| Formula | Symmetry | Method | Volume of the conventional unit cell [Å³] | Number of atoms in the cell |
|---|---|---|---|---|
| La2Mg4NiRh | #38 | DFT-r2SCAN | 362.6 | 16 |